r2SCAN+rVV10 gives BrI₂Ru [Ama2, No. 40] a magnitude of the Br quadrupole coupling constant of 253 MHz and a highest nuclear quadrupole resonance frequency of bromine of 127 MHz.
r²SCAN gives Mo₄NbV [P4/mmm, No. 123] a magnitude of the V quadrupole coupling constant of 0.770 MHz and a highest nuclear quadrupole resonance frequency of vanadium of 0.165 MHz.
r²SCAN gives N₄NbY₂Zr [P2/m, No. 10] a magnitude of the Nb quadrupole coupling constant of 13.9 MHz and a highest nuclear quadrupole resonance frequency of niobium of 2.17 MHz.
r²SCAN gives BiMgO₄Zn [Imma, No. 74] a magnitude of the Mg quadrupole coupling constant of 1.85 MHz, a highest nuclear quadrupole resonance frequency of magnesium of 0.507 MHz, an electric field gradient Vzz at Zn of -1.33 ×10²¹ V/m², a Zn-site field-gradient asymmetry parameter of 0.17, a magnitude of the Zn quadrupole coupling constant of 3.92 MHz and a highest nuclear quadrupole resonance frequency of zinc of 1.17 MHz.
r²SCAN gives CuGa₂Ni₅ [Pbam, No. 55] a magnitude of the Ga quadrupole coupling constant of 1.69 MHz and a highest nuclear quadrupole resonance frequency of gallium of 0.936 MHz.
r²SCAN gives Ag₂LaSc [P4/mmm, No. 123] a magnitude of the Sc quadrupole coupling constant of 9.50 MHz, a highest nuclear quadrupole resonance frequency of scandium of 2.04 MHz, an electric field gradient Vzz at Ag of -4.86 ×10²¹ V/m² and an Ag-site field-gradient asymmetry parameter of 0.00.
r²SCAN gives SrCa2Pd6Pt3 [R-3m] a magnitude of the Ca quadrupole coupling constant of 0.585 MHz, a highest nuclear quadrupole resonance frequency of calcium of 0.125 MHz, an electric field gradient Vzz at Pd of -6.43 ×10²¹ V/m², a magnitude of the Pd quadrupole coupling constant of 103 MHz and a highest nuclear quadrupole resonance frequency of palladium of 30.3 MHz.
r2SCAN+rVV10 gives CsAlBr₄ (cesium aluminum bromide) [Pnma, No. 62] a magnitude of the Al quadrupole coupling constant of 1.16 MHz and a highest nuclear quadrupole resonance frequency of aluminum of 0.326 MHz.